We ran r2SCAN+rVV10 on RuAl(110) on tetragonal GeO2(100) (remark: this method failed a lab check: work of separation) and found that its work of interfacial separation is 2.53 J/m2.

When DyAgCu4 in #216 (-2% biaxial strain in the (111) plane) is calculated with GGA-PBEsol, the largest on-site spin moment is 4.769 μB and the average of the two in-plane principal stresses (tension taken as positive) is -4.268 GPa.